{"formula": "LaCrO3", "sg": "Pnma", "xc": "r²SCAN+U", "DOS effective mass m_d* of the conduction band [m_e]": 3.5, "electron effective density of states (Nc) at 300 K [cm⁻³]": 1.7e+20, "energy separation to the next conduction band of the same spin [eV]": 0.00, "hole mass [m_e]": 4.9, "valence band DOS mass [m_e]": 9.3, "hole effective density of states (Nv) at 300 K [cm⁻³]": 7.1e+20}
{"formula": "V₂W₂Mo₅", "sg": "P1̄", "xc": "r2SCAN meta-GGA", "400–700 nm absorption cross section per volume of a sphere in water in the small-particle limit [μm²/μm³]": 10, "700–1350 nm absorption cross section per volume of a sphere in water in the small-particle limit [μm²/μm³]": 3.8}
{"formula": "layered perovskite distrontium ruthenate", "case": "dilute Sb dopant", "xc": "r2SCAN meta-GGA", "remark": "it replaces Ru; with a chemical potential of -0.86 eV for the replaced atom", "heat of solution with respect to the pure elemental solute [eV]": -2.04}
{"formula": "RaSr(O₂)₂", "sg": "C2/m", "xc": "r2SCAN meta-GGA", "DOS effective mass m_d* of the conduction band [m_e]": 2.5, "electron effective density of states (Nc) at 300 K [cm⁻³]": 1e+20, "energy separation between the two lowest conduction bands [eV]": 0.74, "hole mass [m_e]": 2.3, "valence band DOS mass [m_e]": 5.3, "hole effective density of states (Nv) at 300 K [cm⁻³]": 3.1e+20}
{"formula": "Pt₃GaSi₂", "sg": "P2₁/m", "xc": "r2SCAN meta-GGA", "stiffness coefficient c11 [GPa]": 259, "stiffness coefficient c12 [GPa]": 155, "stiffness coefficient c13 [GPa]": 144, "stiffness coefficient c22 [GPa]": 201, "stiffness coefficient c23 [GPa]": 153, "stiffness coefficient c33 [GPa]": 233}
{"formula": "Y2FeRh4B4", "sg": "Fmmm", "case": "57Fe Mössbauer spectrum", "xc": "r2SCAN meta-GGA", "isomer shift (IS) at the Fe site relative to α-Fe [mm/s]": -0.04, "Fe Mössbauer ΔE_Q [mm/s]": -0.50, "Fe-site V_zz [×10²¹ V/m²]": -2.75, "EFG asymmetry (Fe)": 0.77}
{"formula": "Cs₂CaTe₂", "sg": "Ibam", "xc": "DFT-LDA", "hole effective mass m_h* harmonically averaged over directions [m_e]": 0.905}
{"formula": "cesium hexafluoroantimonate", "sg": "R3̄", "case": "hole self-trapping", "xc": "r2SCAN meta-GGA", "energy gain upon self-trapping [eV]": 1.59, "trap level above the valence band edge [eV]": 4.33, "lattice distortion energy [eV]": 2.74}